DFT (PBEsol) predicts that tetragonal CoNiCu (P4/nmm, #129) has an a-axis lattice constant of 2.472 Å, a lattice parameter c of 10.48 Å, a crystallographic density D<sub>x</sub> of 9.400 g/cm^3, an average nearest-neighbour interatomic distance of 2.444 Å and a minimum atomic pair distance r<sub>min</sub> of 2.429 Å. DFT (r2SCAN) predicts that orthorhombic La<sub>3</sub>Zn<sub>4</sub>Ge<sub>4</sub> (Immm, #71) has an average La Bader charge of 1.45 e, an average Zn Bader charge of -0.13 e and an average Ge Bader charge of -0.96 e.